Formula & Space group & Method & Formation energy [eV per atom] \\
\hline
BaCa$_{2}$Pt$_{2}$ & Cmc2$_{1}$ & r²SCAN & -0.8 \\
Cu$_{2}$ZnO$_{4}$ & P-1 & r²SCAN & -0.9 \\